1. hexagonal TmCrGe (space group P-62m, hexagonal): r2SCAN (remark: 4f moments left out) maximum magnetic moment on an individual atom 3.50 μB, spontaneous magnetization 0.00 T, absolute DOS spin polarization at EF 0.00 %, E(lowest non-FM order) − E(FM) -288 meV per magnetic atom